Simulation summary

* a-SiO2/largely crystalline HfO2 stack with a dipole layer of 50% B/50% Ca oxide: r2SCAN with HSE06's opening (remark: a learned potential made the glass) calculated band gap Eg of the slab 4.931 eV
* a-SiO2/largely crystalline HfO2 stack with a dipole layer of 50% Pb/50% Sr oxide: r2SCAN with HSE06's opening (remark: a learned potential made the glass) calculated band gap Eg of the slab 4.157 eV